Computed values

With DFT-r2SCAN, we obtain for SrCu2GaF8 (P-1, No. 2) a bulk modulus of 46 GPa.

With DFT-r2SCAN, we obtain for ordoñezite (zinc antimonate) a bulk modulus of 197 GPa.

With r2SCAN+U, we obtain for ordered Ba0.2Sr0.8O (C2/m, No. 12) a bulk modulus of 88 GPa.

With r2SCAN+rVV10, we obtain for SnAsSe (C2/m, No. 12) a bulk modulus of 25 GPa.

Calculations on PdGaCrO6 (P42nm, No. 102) with DFT-r2SCAN yield a bulk modulus of 233 GPa.

Calculations on Ta2P (Pnnm, No. 58) with DFT-r2SCAN yield a bulk modulus of 233 GPa.

With PET-MAD-S 1.6 (machine-learned potential), we obtain for Ti4AsSbBi2 (P2/m, No. 10) a bulk modulus of 86 GPa.

Calculations on Ag3Au4Al (P4/mmm, No. 123) with DFT-r2SCAN yield a bulk modulus of 128 GPa.

Calculations on Sc5Bi3N (P63/mcm, No. 193) with DFT-r2SCAN yield a bulk modulus of 71 GPa.

Calculations on C3H6Cl4CuN2O (P21/c) with r2SCAN+rVV10 yield a bulk modulus of 18 GPa.

Calculations on pyrite-type ruthenium ditelluride with DFT-r2SCAN yield a bulk modulus of 120 GPa.

Calculations on HfZrWC2 (R3m, No. 160) with SevenNet-0 (machine-learned potential) yield a bulk modulus of 239 GPa.

With MACE-MPA-0 (machine-learned potential), we obtain for Ti6In2O (P-3m1) (started as P-3m1) a bulk modulus of 124 GPa.

Calculations on Ho5Tl3 (I4/mcm, No. 140) with DFT-r2SCAN yield a bulk modulus of 61 GPa.

Calculations on Mg2Ni6Si5 (Pm-3, No. 200) with DFT-r2SCAN yield a bulk modulus of 166 GPa.

With DFT-r2SCAN, we obtain for Ca2NiIrSn4 (Amm2, No. 38) a bulk modulus of 72 GPa.

Calculations on Sc7C5 (C2/m) with DFT-r2SCAN yield a bulk modulus of 129 GPa.

Calculations on Nb3N2 (R-3c, No. 167) with DFT-r2SCAN yield a bulk modulus of 287 GPa.

With r2SCAN+rVV10, we obtain for K11In(PO4)4 (P1, No. 1) a bulk modulus of 42 GPa.

Calculations on Hf3Al3C5 (P63/mmc, No. 194) with DFT-r2SCAN yield a bulk modulus of 213 GPa.

With DFT-PBEsol, we obtain for SrY2Te4 (P2/m, No. 10) a bulk modulus of 33 GPa.

With MEAM (force field), we obtain for Cr5Fe3 (Cmmm, No. 65) a bulk modulus of 195 GPa.

With r2SCAN+rVV10, we obtain for Co3PdTe8 (C2/m, No. 12) a bulk modulus of 52 GPa.

With DFT-r2SCAN, we obtain for Y3ONS2 (C2/m, No. 12) a bulk modulus of 90 GPa.

With PET-OMat-S (machine-learned potential), we obtain for TaTi3Si4 (Pmm2, No. 25) a bulk modulus of 145 GPa.

With DFT-PBEsol, we obtain for Ti3Se4 (P63/m, No. 176) a bulk modulus of 68 GPa.

With r2SCAN+rVV10, we obtain for CuTaS3 (P21/m, No. 11) a bulk modulus of 42 GPa.

Calculations on IrFe5 (C2/m, No. 12) with PET-OMat-S (machine-learned potential) yield a bulk modulus of 119 GPa.

With DFT-r2SCAN, we obtain for Y6MnBi2 (P-62m, No. 189) a bulk modulus of 55 GPa.

Calculations on Y3Pd2Ag (P4/mmm, No. 123) with DFT-r2SCAN yield a bulk modulus of 87 GPa.

With r2SCAN+rVV10, we obtain for La6MnTe2 (P-62m, No. 189) a bulk modulus of 41 GPa.

Calculations on LiGa3GeBiSb (P3m1, No. 156) with r2SCAN+D4 yield a bulk modulus of 52 GPa.